{"formula": "alpha-AlLiH₄", "sg": "No. 14", "xc": "the RPA on formation and cohesion (on PBE's orbitals)", "RPA cohesive energy [eV/atom]": 2.57, "RPA energy of formation ΔE_f [eV/atom]": -0.21, "experimental value": "cohesive energy = 1472.7 kJ/mol (298.15 K, atomisation enthalpy at 298 K), formation enthalpy = -117 kJ/mol (monoclinic, 298.15 K)"}